DFT results

We ran HSE06+D3 on ordered Hf0.5Ti0.5S2 (space group P2/m) and found that its mean bond length at the Ti site for 6-fold coordination is 2.431 Å.